MnFeNi2B4 in Pmm2 by DFT-r2SCAN (remark: the magnetic order is undecided) → net moment 0.00 μB/formula unit
BaLuAgTe3 in Cmcm by r²SCAN+rVV10 → total magnetic moment per formula unit 0.00 μB
monoclinic Li6Mn4As5 in C2, No. 5 by DFT-r2SCAN → total magnetic moment 9.0 μB per formula unit
tetragonal La2UO3Te2 in P4/nmm, No. 129 by DFT-r2SCAN (remark: the magnetic order is undecided) → net moment per formula unit 2.02 μB
cubic NbRhCo4 in F-43m, No. 216 by TM → total spin moment 6.21 μB/formula unit
tetragonal MgMnPt4Au2N2 in I4/mmm, No. 139 by DFT (LDA) (remark: not the ground state) → net magnetic moment 3.54 μB per formula unit
Mn2NiIn3 in P4/mmm by LAK (remark: another spin order may be lower) → net magnetic moment 7.29 μB per formula unit
tetragonal TlBaUSe4 in I4mm, No. 107 by r²SCAN+rVV10 → net magnetisation per formula unit 0.00 μ_B
Cd3FeO5 in P1 by r²SCAN+U → total spin moment per formula unit 4.00 μB
tetragonal Ta8Sn in I4/mmm, No. 139 by DFT-r2SCAN → total magnetic moment 0.00 μB/formula unit
beta-strontium cyanamide in R-3m, No. 166 by r²SCAN+rVV10 → total magnetic moment 0.00 μB per formula unit
monoclinic SmNbO4 (samarium niobate) in P2_1/c, No. 14 by DFT-r2SCAN (remark: 4f moments left out) → net moment per formula unit 0.00 μB
orthorhombic Y2CrNiGe4 in Amm2, No. 38 by HISS (remark: not the ground state; doubtful: it relaxed to a cell whose proportions differ from the given one's by over 8%) → total magnetic moment 4.35 μB per formula unit
tetragonal Mo6AlGe in P-4m2, No. 115 by DFT-r2SCAN → total spin moment 0.00 μB/formula unit
orthorhombic K3PO4 (tripotassium phosphate) in Cmc2_1, No. 36 by DFT-PBE → magnetic moment per formula unit 0.00 μB
monoclinic Ca2AuC2 in C2/m, No. 12 by DFT-PBE → total spin moment 0.00 μB per formula unit
HfTi2O6 in C2/c by DFT-HSE06 → magnetic moment 0.00 μB/formula unit
orthorhombic Hf3Ta2Al2Si in Cmcm, No. 63 by DFT-r2SCAN → total spin moment per formula unit 0.00 μB
rock-salt yttrium monotelluride in Fm-3m, No. 225 by DFT-PBEsol → total magnetic moment 0.00 μB/formula unit
trigonal NiCu2Be3 in P-3m1, No. 164 by DFT-r2SCAN → total magnetic moment 0.00 μB/formula unit
monoclinic NaLi2PbF8 in P2/m, No. 10 by DFT-r2SCAN → total magnetic moment 1.00 μB per formula unit
trigonal Ba3SrMo2O9 in P-3m1, No. 164 by r²SCAN+U → net magnetic moment 0.00 μB per formula unit
orthorhombic PmScSiO5 in Pbca, No. 61 by DFT-r2SCAN (remark: 4f moments left out) → net moment 0.00 μB/formula unit
BaCa2F7 in C2/m by DFT-r2SCAN → magnetic moment 1.0 μB per formula unit